According to PBEsol, AlB2-type CrB2 has a volume of the unit cell of 22.13 Å³ and a number of formula units Z of 1.
According to LDA, monoclinic GaBrI2 (space group C2/m, #12) has a unit-cell volume (Z = 4) of 584.3 Å³.
At the optB86b-vdW level, Fe4O5 (space group Cmcm) shows a volume of the conventional unit cell (36 atoms) of 348.5 Å³.
At the r²SCAN level, Ba2AgO3Br (space group Cmcm) shows a volume of the conventional unit cell of 644.3 Å³ and a number of atoms in the cell of 28.
According to r²SCAN, TaZnAl2 (space group I-4m2) has a volume of the conventional unit cell (Z = 2) of 123.8 Å³.
According to PBEsol, trigonal SnPb2Se2Te (space group P-3m1, #164) has a unit cell volume (6 atoms) of 175.6 Å³.
At the PBEsol level, monoclinic platinum palladium nickel silicide PtPd2NiSi4 (space group Pm, #6) shows a unit-cell volume (Z = 1) of 111.7 Å³.
At the r²SCAN level, tetragonal Ni-Rh-Ir-Pt compound NiRhIrPt (space group P4mm, #99) shows a unit cell volume of 53.96 Å³ and a number of formula units Z of 1.
At the PBEsol level, tetragonal Al5N4P (space group I-4m2, #119) shows a cell volume V of 240.5 Å³ and a number of formula units Z of 2.
At the r2SCAN+rVV10 level, monoclinic thallium copper vanadium selenide Tl2CuVSe4 (space group P2/c, #13) shows a unit cell volume (Z = 2) of 413.6 Å³.
At the r²SCAN level, TiPt7 (space group P-6m2) shows a unit cell volume (Z = 1) of 122.0 Å³.
At the r²SCAN level, rhombohedral scandium bismuth selenide Sc2BiSe (space group R-3m, #166) shows a cell volume V (hexagonal axes) of 282.6 Å³ and a number of atoms in the cell of 12.
At the PBEsol level, wurtzite InN (space group P6_3mc, #186) shows a unit cell volume of 62.00 Å³ and a number of atoms in the cell of 4.
At the r²SCAN level, rhombohedral CsICl6 (space group R-3m, #166) shows a cell volume V (hexagonal axes) of 779.6 Å³ and a number of atoms in the cell of 24.
At the r2SCAN+rVV10 level, trigonal Hf2STe3 (space group P-3m1, #164) shows a unit cell volume of 350.8 Å³ and a number of formula units Z of 2.
According to HSE03, tetragonal Ba-Sr-La-In compound Ba5SrLa2In8 (space group I4/mmm, #139) has a unit-cell volume (32 atoms) of 1160 Å³.
At the PBEsol level, orthorhombic copper gallium oxide CuGaO2 (space group Fdd2, #43) shows a volume of the conventional unit cell (32 atoms) of 373.2 Å³.
According to PET-OMat-S (machine-learned potential), RhPd5 (space group Cmmm) has a cell volume V (Z = 2) of 181.1 Å³ and a volume per atom of 15.09 Å³.
According to r²SCAN, Sc2Ti4Ni3N3 (space group C2/c) has a unit-cell volume of 591.4 Å³ and a number of atoms in the cell of 48.
At the PBEsol level, monoclinic ruthenium silicide Ru5Si (space group P2/m, #10) shows a unit cell volume (Z = 1) of 79.61 Å³.
At the HSE06 level, rhombohedral Nb-Ta-V compound Nb2Ta3V (space group R-3m, #166) shows a unit cell volume (hexagonal axes) of 320.0 Å³ and a number of formula units Z of 3.
According to r²SCAN, cubic radium zirconium tantalum oxide Ra2ZrTaO6 (space group Fm-3m, #225) has a unit cell volume (40 atoms) of 588.8 Å³ and a volume per atom of 14.72 Å³.
According to HSE06, rhombohedral zinc manganese titanium oxide Zn4Mn3Ti3O16 (space group R32, #155) has a cell volume (hexagonal axes, Z = 6) of 1708 Å³.
According to r²SCAN, orthorhombic tantalum vanadium carbide TaV2C2 (space group Fddd, #70) has a cell volume V (Z = 16) of 899.2 Å³.